With HSE, we obtain for scandium at the titanium position (Sc_{Ti}) in HfTiZn2 in #123 (1/8 substitution) a computed energy gap between occupied and unoccupied states of 0.000 eV.

Calculations on germanium at the phosphorus position (Ge_{P}) in Al3N2P in #119 (1/9 substitution) with DFT-LDA yield a computed energy gap between occupied and unoccupied states of 0.000 eV.

With rev-vdW-DF2, we obtain for P substituting for Si (site 2 of 8) in SnGe2Si4 in C2 (1 in 16) a computed energy gap between occupied and unoccupied states of 0.000 eV.

Calculations on tungsten at the silicon position (W_{Si}) in SiC2N4 in #224 (1/8 substitution) with sX-LDA yield a computed energy gap between occupied and unoccupied states of 1.976 eV, a net spin magnetic moment per cell of 2 μB and a maximum site-projected spin moment of 1.300 μB.

With HSE, we obtain for a neutral nitrogen-site vacancy (V_{N}) (next to 2 Al and 2 B) in AlBN2 in #115 (simulation box of 32 atoms) a computed energy gap between occupied and unoccupied states of 0.000 eV.

Calculations on arsenic at the selenium position (As_{Se}) (site 1 of 4) in In3Ga3S2Se4 in #156 (1/12 substitution) with rVV10 yield a computed energy gap between occupied and unoccupied states of 0.000 eV.

With MS0, we obtain for a neutral C vacancy (site 2 of 3) in SnSi5C6 in P-4m2 (48-atom cell) a computed energy gap between occupied and unoccupied states of 0.000 eV.

Calculations on oxygen at the fluorine position (O_{F}) (next to 1 Zn) in Fr2ZnF4 in #139 (1/20 substitution) with HSE yield a computed energy gap between occupied and unoccupied states of 2.907 eV, a net spin magnetic moment per cell of 1 μB and a maximum site-projected spin moment of 0.740 μB.

With PBEsol+D3, we obtain for a neutral strontium-site vacancy (V_{Sr}) in SrAuBi in #194 (simulation box of 24 atoms) a computed energy gap between occupied and unoccupied states of 0.000 eV.

Calculations on thallium at the mercury position (Tl_{Hg}) (next to 3 Se and 1 Te) in HgZnSeTe in #160 (1/8 substitution) with optB86b-vdW yield a computed energy gap between occupied and unoccupied states of 0.000 eV.

With GGA-PBEsol, we obtain for Te substituting for Se in LiInSe2 in I41/amd (1 in 16) a computed energy gap between occupied and unoccupied states of 0.113 eV.

With r²SCAN+rVV10, we obtain for a neutral silicon-site vacancy (V_{Si}) (site 6 of 6) in SiSn in #25 (simulation box of 24 atoms) a computed energy gap between occupied and unoccupied states of 0.000 eV.

With HSE, we obtain for antimony at the arsenic position (Sb_{As}) in CuCo2As2O8 in #2 (1/8 substitution) a computed energy gap between occupied and unoccupied states of 2.666 eV, a net spin magnetic moment per cell of 28 μB and a maximum site-projected spin moment of 2.670 μB.

Calculations on a neutral oxygen-site vacancy (V_{O}) (1-fold site) in potassium indium double tungstate (KInW2O8) in #164 (simulation box of 36 atoms) with CAM-B3LYP yield a computed energy gap between occupied and unoccupied states of 6.430 eV.

With TASK, we obtain for a neutral Ga-on-P antisite (next to 1 B) in GaAl2BP4 in P3m1 (32-atom cell) (remark: doubtful: the moment doesn't fit the electron count, so bands are partly filled on this k-mesh) a computed energy gap between occupied and unoccupied states of 0.000 eV.

Calculations on zirconium at the molybdenum position (Zr_{Mo}) in strontium molybdate(VI) (SrMoO4) in #15 (1/4 substitution) with DD-RSH-CAM yield a computed energy gap between occupied and unoccupied states of 4.251 eV, a net spin magnetic moment per cell of 2 μB and a maximum site-projected spin moment of 0.758 μB.

With DFT-LDA, we obtain for a neutral arsenic-site vacancy (V_{As}) (site 1 of 6) in In2Al5As6Sb in #8 (simulation box of 42 atoms) (remark: doubtful: the moment doesn't fit the electron count, so bands are partly filled on this k-mesh) a computed energy gap between occupied and unoccupied states of 0.000 eV.

With r²SCAN, we obtain for a neutral chlorine-site vacancy (V_{Cl}) (next to 2 Cl) in Rb2AgCl7 in #12 (simulation box of 40 atoms) a computed energy gap between occupied and unoccupied states of 0.117 eV.

With GFN1-xTB (tight binding), we obtain for a neutral silicon self-interstitial (Si_{i}) in Ge7Si5 in #6 (simulation box of 24 atoms) a computed energy gap between occupied and unoccupied states of 0.000 eV.

Calculations on bismuth at the magnesium position (Bi_{Mg}) in cubic magnesium dioxide (1/16 substitution) with PBEsol+SOC yield a computed energy gap between occupied and unoccupied states of 1.042 eV.

With SOGGA, we obtain for bismuth at the tin position (Bi_{Sn}) in Ba3MnSn2O9 in #164 (1/4 substitution) a computed energy gap between occupied and unoccupied states of 0.000 eV.

Calculations on scandium at the titanium position (Sc_{Ti}) in Sr2HfTiO6 in #12 (1/4 substitution) with HSE yield a computed energy gap between occupied and unoccupied states of 0.000 eV.